Simulation summary

Within r2SCAN+rVV10, monoclinic HfPu2Rb2Se6 (space group C2/m) is found to have a net magnetization of 0.91 Bohr magnetons per atom.
tetragonal Ru5Zr2SiB2 (space group P4/mbm) was studied in DFT (r2SCAN), where its net magnetization equals 0.00 Bohr magnetons per atom.
trigonal Nb2CuNaS4 (space group P3m1) was studied in DFT (r2SCAN), where its net magnetization equals 0.00 Bohr magnetons per atom.
PbIn2NpBr8 (space group P2/m) was studied in r2SCAN+rVV10, where its net magnetization equals 0.00 Bohr magnetons per atom.